Q: What does PET-OMat-S (machine-learned potential) give for Al2W3Ti3 (space group R32)?
A: The lowest Γ-point phonon frequency excluding acoustic modes (imaginary reported as negative) is 74.30 cm^-1.

Task: estimate the MACE-MPA-0+D3(BJ) (machine-learned potential) result for a sheet of NiCl2 (on the lattice of ZnCl2).
Answer: lowest Γ-point phonon frequency excluding acoustic modes (imaginary reported as negative) 165.3 cm^-1

Q: What does DFT-PBEsol give for PbFCl-type CaFCl (at a pressure of 4 GPa)?
A: The lowest Γ-point phonon frequency excluding acoustic modes (imaginary reported as negative) is 156.8 cm^-1, the orientation-averaged phonon thermal conductivity at 300 K is 5.531 W/(m·K), the lattice contribution to the thermal conductivity normal to the c axis at 300 K is 6.365 W/(m·K), the lattice thermal conductivity parallel to c (300 K) is 3.863 W/(m·K) and the κ_l,avg (300 K, no isotope scattering) is 5.644 W/(m·K).

Task: estimate the DFT-PBEsol result for Hf2N2S (space group P-3m1) (at a pressure of 6 GPa).
Answer: lowest Γ-point phonon frequency excluding acoustic modes (imaginary reported as negative) 123.9 cm^-1 and lattice thermal conductivity parallel to c (300 K) 12.15 W/(m·K)

Q: What does DFT-PBEsol give for hexagonal trilithium phosphide (space group P6_3/mmc) ((0001) biaxial strain, ε = +2%)?
A: The lowest Γ-point phonon frequency excluding acoustic modes (imaginary reported as negative) is 127.0 cm^-1.

Q: What does PET-OMat-S (machine-learned potential) give for Ti2IrNiGe2 (space group Pmn21)?
A: The lowest Γ-point phonon frequency excluding acoustic modes (imaginary reported as negative) is 70.32 cm^-1.

Task: estimate the DFT-PBEsol result for ScInAlN3 (space group P3m1).
Answer: lowest Γ-point phonon frequency excluding acoustic modes (imaginary reported as negative) 132.0 cm^-1, average high-frequency dielectric constant 8.212, average linear thermal expansion coefficient at 300 K 8.996 10⁻⁶/K, α_⊥c(300 K) 8.955 10⁻⁶/K, linear thermal expansion coefficient parallel to the c axis at 300 K 9.077 10⁻⁶/K and Grüneisen γ(300 K) 1.925

Q: What does DFT-PBEsol give for VZr2CN2 (space group P3m1)?
A: The lowest Γ-point phonon frequency excluding acoustic modes (imaginary reported as negative) is 140.7 cm^-1.

Q: What does DFT-r2SCAN give for CdIn2 (space group Fm-3m)?
A: The lowest Γ-point phonon frequency excluding acoustic modes (imaginary reported as negative) is 84.95 cm^-1.

Task: estimate the rigid-ion Morse (force field) result for ordered Mg2Sn0.5Si0.5O4 (space group F-43m).
Answer: lowest Γ-point phonon frequency excluding acoustic modes (imaginary reported as negative) 150.0 cm^-1

Task: estimate the DFT-PBEsol result for Nb2Ta (space group Fd-3m).
Answer: lowest Γ-point phonon frequency excluding acoustic modes (imaginary reported as negative) 128.2 cm^-1, λ_e-ph 0.358 and electronic mean free path at T = 300 K 5.724 nm

Task: estimate the MACE-MPA-0+D3(BJ) (machine-learned potential) result for SiSe2 (space group I-42d) (on the lattice of SiS2).
Answer: lowest Γ-point phonon frequency excluding acoustic modes (imaginary reported as negative) 98.76 cm^-1

Q: What does DFT-PBE give for C15 Au2Na?
A: The lowest Γ-point phonon frequency excluding acoustic modes (imaginary reported as negative) is 55.23 cm^-1.

Q: What does DFT (LDA) give for half-Heusler AlLiSi (ε_biax = +2% in the (110) plane, all other strains zero)?
A: The lowest Γ-point phonon frequency excluding acoustic modes (imaginary reported as negative) is 343.3 cm^-1.

Q: What does MACE-MPA-0 (machine-learned potential) give for AgCo2Al (space group P4/mmm)?
A: The lowest Γ-point phonon frequency excluding acoustic modes (imaginary reported as negative) is 30.63 cm^-1.

Task: estimate the DFT-r2SCAN result for Ga2V (space group P6/mmm).
Answer: lowest Γ-point phonon frequency excluding acoustic modes (imaginary reported as negative) 63.64 cm^-1

Task: estimate the DFT-PBEsol result for a two-dimensional (2D) nanosheet of germanium(II) selenide (GeSe).
Answer: lowest Γ-point phonon frequency excluding acoustic modes (imaginary reported as negative) 73.33 cm^-1

Q: What does DFT-PBE give for AlB2-type NbB2 (space group P6/mmm)?
A: The lowest Γ-point phonon frequency excluding acoustic modes (imaginary reported as negative) is 412.8 cm^-1.

Q: What does GFN1-xTB (tight binding) give for AlIn2P2As (space group I-4m2)?
A: The lowest Γ-point phonon frequency excluding acoustic modes (imaginary reported as negative) is 32.59 cm^-1.

Task: estimate the DFT-r2SCAN result for NbTa2CN2 (space group Amm2).
Answer: lowest Γ-point phonon frequency excluding acoustic modes (imaginary reported as negative) 166.1 cm^-1, λ_e-ph 0.342 and electronic mean free path at T = 300 K 8.608 nm

Q: What does PET-OMat-S (machine-learned potential) give for WC-type tantalum(III) nitride (uniaxial [1-100] strain of +2.25%, laterally clamped)?
A: The lowest Γ-point phonon frequency excluding acoustic modes (imaginary reported as negative) is 472.6 cm^-1.

Q: What does DFT-PBEsol give for Ga2Nb (space group P6/mmm)?
A: The lowest Γ-point phonon frequency excluding acoustic modes (imaginary reported as negative) is 82.22 cm^-1.

Task: estimate the DFT-PBEsol result for delafossite copper aluminum dioxide (space group R-3m) (ε_[11-20] = +0.75%, uniaxial).
Answer: lowest Γ-point phonon frequency excluding acoustic modes (imaginary reported as negative) 152.2 cm^-1, orientation-averaged phonon thermal conductivity at 300 K 58.78 W/(m·K), lattice contribution to the thermal conductivity normal to the c axis at 300 K 53.07 W/(m·K), lattice thermal conductivity parallel to c (300 K) 70.22 W/(m·K) and κ_l,avg (300 K, no isotope scattering) 59.59 W/(m·K)
Experiment gives unstrained CuAlO2 (delafossite, R-3m) a thermal conductivity of 3.5 W/(m K) (298 K).

Q: What does DFT-PBEsol give for MgS2 (space group Pa-3)?
A: The lowest Γ-point phonon frequency excluding acoustic modes (imaginary reported as negative) is 113.4 cm^-1, the orientation-averaged phonon thermal conductivity at 300 K is 9.984 W/(m·K) and the κ_l,avg (300 K, no isotope scattering) is 10.19 W/(m·K).

Task: estimate the DFT-PBE result for Pb2ZrHfO6 (space group P4mm).
Answer: lowest Γ-point phonon frequency excluding acoustic modes (imaginary reported as negative) -70.98 cm^-1, average high-frequency dielectric constant 6.005, long-wavelength index of refraction (isotropic average) 2.450 and linear birefringence (e-ray index minus o-ray index) -0.070

Task: estimate the PET-OMat-S (machine-learned potential) result for AlP3N4 (space group P-43m).
Answer: lowest Γ-point phonon frequency excluding acoustic modes (imaginary reported as negative) -489.1 cm^-1

Task: estimate the MACE-MPA-0 (machine-learned potential) result for GaLi (space group Fd-3m) ((001) biaxial strain, ε = -2%).
Answer: lowest Γ-point phonon frequency excluding acoustic modes (imaginary reported as negative) 149.3 cm^-1

Task: estimate the DFT-PBEsol result for rock-salt zirconium(IV) carbide (space group Fm-3m) (ε_biax = +3% in the (001) plane, all other strains zero).
Answer: lowest Γ-point phonon frequency excluding acoustic modes (imaginary reported as negative) 356.1 cm^-1, basal-plane resistivity due to electron-phonon scattering at 300 K 22.72 micro-ohm cm, e-ph resistivity at 300 K (I ∥ c) 20.21 micro-ohm cm, λ_e-ph 0.214 and electronic mean free path at T = 300 K 16.34 nm
Measurements on unstrained ZrC (cubic, Fm-3m) find a resistivity of 70 μΩ cm. Measurements on unstrained ZrC (fcc, Fm-3m) find a resistivity of 63 μΩ cm (pyrolytic deposit).

Q: What does DFT-PBEsol give for Mg2SiO4 (space group Fd-3m) (+1.6% uniaxial strain along [001])?
A: The lowest Γ-point phonon frequency excluding acoustic modes (imaginary reported as negative) is 193.6 cm^-1, the orientation-averaged phonon thermal conductivity at 300 K is 28.24 W/(m·K), the lattice contribution to the thermal conductivity normal to the c axis at 300 K is 29.26 W/(m·K), the lattice thermal conductivity parallel to c (300 K) is 26.22 W/(m·K) and the κ_l,avg (300 K, no isotope scattering) is 29.00 W/(m·K).
In experiments on unstrained Mg2SiO4 (forsterite, Pnma), the thermal conductivity is 5.15 W/(m K) (295 K), the thermal conductivity is 3.3 W/(m K) (ceramic) and the thermal conductivity is 5.12 W/(m K) (average over directions).

Q: What does DFT-PBEsol give for Ga2AlP2As (space group I-4m2)?
A: The lowest Γ-point phonon frequency excluding acoustic modes (imaginary reported as negative) is 80.73 cm^-1, the average high-frequency dielectric constant is 10.60, the orientation-averaged phonon thermal conductivity at 300 K is 27.44 W/(m·K), the lattice contribution to the thermal conductivity normal to the c axis at 300 K is 31.09 W/(m·K), the κ_l,avg (300 K, no isotope scattering) is 27.89 W/(m·K) and the long-wavelength index of refraction (isotropic average) is 3.255.

Task: estimate the SevenNet-l3i5 (machine-learned potential) result for ordered MoZr0.5Ti0.5N2 (space group P4mm).
Answer: lowest Γ-point phonon frequency excluding acoustic modes (imaginary reported as negative) -133.9 cm^-1

Task: estimate the DFT-PBEsol result for Al2InAs3 (space group I-4m2).
Answer: lowest Γ-point phonon frequency excluding acoustic modes (imaginary reported as negative) 60.47 cm^-1, orientation-averaged phonon thermal conductivity at 300 K 18.58 W/(m·K), lattice contribution to the thermal conductivity normal to the c axis at 300 K 21.16 W/(m·K) and κ_l,avg (300 K, no isotope scattering) 18.61 W/(m·K)